Computed values

r2SCAN meta-GGA run on Ag1 Er1 S2 (I41md, No. 109) finished: field gradient Vzz (Ag) = 4.88 ×10²¹ V/m², field gradient's asymmetry (Ag) = 0.49
HSE06 + SOC run on Zn(OH)F (Pnma), holes finished: highest power factor over relaxation time (300 K) = 14 ×10¹⁰ W/(m K² s), highest power factor over relaxation time (600 K) = 31 ×10¹⁰ W/(m K² s), highest power factor over relaxation time (900 K) = 43 ×10¹⁰ W/(m K² s)
r²SCAN+rVV10 with HSE06 band edges run on Cs3 Dy1 S6 Tb2 (C2/m, No. 12), vanadium-on-Dy substitution (remark: 4f levels left out) finished: transition level above valence band (+2/+1) = 0.32 eV, transition level below conduction band (+2/+1) = 2.68 eV, transition level above valence band (+1/0) = 0.86 eV, transition level below conduction band (+1/0) = 2.13 eV, transition level above valence band (0/-1) = 1.97 eV, transition level below conduction band (0/-1) = 1.02 eV
HSE06 + SOC run on rubidium lanthanum tungstate (C2/m, No. 12), holes (remark: The holes are so heavy that they may hop rather than move in bands, which the calculation assumes) finished: highest power factor over relaxation time (300 K) = 6.6 ×10¹⁰ W/(m K² s), highest power factor over relaxation time (600 K) = 6.3 ×10¹⁰ W/(m K² s), highest power factor over relaxation time (900 K) = 6.6 ×10¹⁰ W/(m K² s)
r2SCAN meta-GGA run on V2FeCoIr2Al2 (P-4m2) finished: absorption of a small sphere in water (400 to 700 nm) = 8.8 μm²/μm³, absorption of a small sphere in water (700 to 1350 nm) = 4.3 μm²/μm³
r2SCAN meta-GGA run on Gd3 Nb1 O7 (Cmcm, No. 63) finished: hole mass (along b) = 1.2 m_e, hole mass (along a) = 1.9 m_e, hole mass (along c) = 3.9 m_e
GGA-PBEsol run on HoAu3Al7 (R-3c) finished: density = 8.11 g/cm³, energy above competing phases = -30 meV/atom, states at Fermi level = 0.19 per eV per atom
r²SCAN+rVV10 with HSE06 band edges run on Be1 Hg1 Te2 (I-42d, No. 122), Hg vacancy finished: transition level above valence band (0/-2) = 0.24 eV, transition level below conduction band (0/-2) = 1.67 eV
HSE06 hybrid DFT run on Na3Ce3PaS8 (R-3m) finished: calculated least direct gap = 1.61 eV
r²SCAN + SOC run on Zr2NiP2 (P63/mmc) (remark: The undoped crystal's own electrons and holes change the coefficient by 10 μV/K or more up to 10²¹ per cm³ at 300 K, up to 10²¹ at 600 K and up to 10²¹ at 900 K, and the second set's often at heavier doping and lower temperature too. Those values, of which some even have their sign reversed, hang on the overlap, and on giving electrons and holes the same relaxation time. r2SCAN can close a real gap. HSE06 gives these bands no gap) finished: undoped Seebeck coefficient (a, 300 K) = -10 μV/K, undoped Seebeck coefficient (a, 600 K) = -18 μV/K, undoped Seebeck coefficient (a, 900 K) = -21 μV/K, undoped Seebeck coefficient (c, 300 K) = -16 μV/K, undoped Seebeck coefficient (c, 600 K) = -34 μV/K, undoped Seebeck coefficient (c, 900 K) = -48 μV/K
r2SCAN meta-GGA run on Cu2 Eu3 P4 Zn2(10-11) surface (P-3m1, No. 164), outermost layer Eu (out of EuP), subsurface Cu, P (out of EuP) and P finished: outer atoms move out from slab middle (Eu) = -0.12 Å
r2SCAN meta-GGA run on Ag1 Ga1 O4 Zn2 (I-42m, No. 121) finished: mean phonon frequency (Ag) = 81 cm-1, mean phonon frequency (Zn) = 173 cm-1, mean phonon frequency (Ga) = 247 cm-1, mean phonon frequency (O) = 447 cm-1
r2SCAN meta-GGA run on Cu1 O9 P3 (P212121, No. 19) finished: energy above hull = 31 meV/atom, cohesive energy = 4.96 eV/atom, density = 3.27 g/cm³
HSE06 hybrid DFT run on Co1 Ga1 Nb1 Ru1 (F-43m, No. 216) (remark: doubtful: it includes the strain energy of another functional's geometry) finished: energy of formation = -0.55 eV per atom
DD-r²SCANH with spin-orbit coupling run on BaLa2WO7 (P21/c) finished: excess of the least direct gap over the band gap by DD-r2SCANH = 0.02 eV
r²SCAN+rVV10 run on rhombohedral PtCoO2(0001)/rhombohedral Al2O3(0001) interface finished: shortest distance across = 2.34 Å, interface dipole = 2.83 eV
r2SCAN meta-GGA run on In8 P7 Sb1 (P-4m2, No. 115) finished: bulk modulus = 64 GPa
r²SCAN+rVV10 run on amorphous Si–C–N (46 at.% Si, 20 at.% C and 34 at.% N, density 2.736 g/cm³) (remark: a learned potential made the glass; the glass is under strong stress) finished: harmonic heat capacity (500 K) = 0.992 J/(g K), harmonic heat capacity (600 K) = 1.06 J/(g K)
r²SCAN+rVV10 with HSE06 band edges run on Ag2Ga2TeSe3 (C2), Sr on Ag's site, in the growth that favours it most finished: formation energy with Fermi level at valence band top (charge +1) = 0.71 eV, formation energy with Fermi level at valence band top (charge 0) = 2.06 eV
PET-MAD-S 1.6 (machine-learned potential) run on zinc silicon nitride (R-3m, No. 166) finished: shear modulus (Hill average) = 116.2 GPa, Young's modulus (Hill average) = 301.8 GPa, elastic constant C11 = 541.5 GPa, elastic constant C12 = 142.3 GPa, elastic constant C13 = 84.55 GPa, elastic constant C33 = 540.0 GPa
LAK run on Rh3 Sb1 Zn2 (P-3m1, No. 164) (remark: doubtful: it includes the strain energy of another functional's geometry) finished: energy of formation = -0.45 eV per atom
HSE06 hybrid DFT run on chalcopyrite ZnSnP2 (I-42d), P vacancy finished: transition level above valence band (+1/0) = 0.59 eV, transition level below conduction band (+1/0) = 1.09 eV, transition level above valence band (0/-1) = 0.97 eV, transition level below conduction band (0/-1) = 0.70 eV
r2SCAN meta-GGA run on In3 Ir1 Mg3 Pd2 (P-62m, No. 189) finished: interband ε2 (0.5 eV) = 64, interband ε2 (0.75 eV) = 45, interband ε2 (1 eV) = 36, interband ε2 (1.25 eV) = 24, interband ε2 (1.5 eV) = 25, interband ε2 (2 eV) = 13
r²SCAN+U+rVV10 run on CoPa6Cl15 (Im-3m) finished: energy above hull = 120 meV/atom, density = 5.04 g/cm³, formation energy with spin-orbit coupling = -1.791 eV/atom